Calculated properties

We ran r2SCAN+rVV10 with HSE06 band edges on P-3m1 MgBr2(0001) on Fm-3m Cs2TeCl6(111) and found that its band offset VBM(film) − VBM(substrate) is -1.26 eV and its band offset CBM(film) − CBM(substrate) is 1.01 eV.
We ran r2SCAN+rVV10 with HSE06 band edges on I41/a CaZnF4(101) on Pnma CuSbS2(001) and found that its band offset VBM(film) − VBM(substrate) is -4.33 eV and its band offset CBM(film) − CBM(substrate) is 1.85 eV.
When cubic CdS (110)/hexagonal SrIn$_{2}$P$_{2}$ (10-10) is calculated with r2SCAN+rVV10 with HSE06 band edges, the band offset VBM(film) − VBM(substrate) is -2.42 eV and the band offset CBM(film) − CBM(substrate) is -1.32 eV.
We ran r2SCAN+rVV10 with HSE06 band edges on Immm LiC(101) on Fm-3m BaO(100) and found that its band offset VBM(film) − VBM(substrate) is -1.20 eV and its band offset CBM(film) − CBM(substrate) is 0.215 eV.
When orthorhombic LaAsTe (001)/tetragonal MgSiAs$_{2}$ (110) is calculated with r2SCAN+rVV10 with HSE06 band edges, the band offset VBM(film) − VBM(substrate) is 0.54 eV and the band offset CBM(film) − CBM(substrate) is -0.76 eV.
When cubic ZnTe (110)/hexagonal LiO (11-20) is calculated with r2SCAN+rVV10 with HSE06 band edges, the band offset VBM(film) − VBM(substrate) is 2.26 eV and the band offset CBM(film) − CBM(substrate) is -0.0720 eV.
When tetragonal AlInAs$_{2}$ (112) [zincblende (110)]/tetragonal AgInSe$_{2}$ (110), coincidence cell 2 is calculated with r2SCAN+rVV10 with HSE06 band edges (remark: not checked against measurements), the band offset VBM(film) − VBM(substrate) is 0.33 eV and the band offset CBM(film) − CBM(substrate) is 0.85 eV.
We ran r2SCAN+rVV10 with HSE06 band edges on P3121 GeO2(10-10) on Pnma LaBO3(100), fit 2 and found that its band offset VBM(film) − VBM(substrate) is -1.70 eV and its band offset CBM(film) − CBM(substrate) is -3.00 eV.